Simulation summary

| compound | symmetry | theory | result |
|---|---|---|---|
| BaNiC | #164 | r2SCAN | conventional cell volume (Z = 26) 1609 Å³ |
| V₃S₂ | #139 | HSE06+D3(BJ) | conventional cell volume (10 atoms) 127.3 Å³; volume per atom 12.73 Å³ |